We ran r2SCAN+rVV10 on a Ni interstitial (Niᵢ) in CdHg₂Te₂S (Cmc2₁) and found that its volume that one added Ni atom takes up is 5.9 Å³ and its change of the cell's net moment with one Ni atom added is 0.13 μB.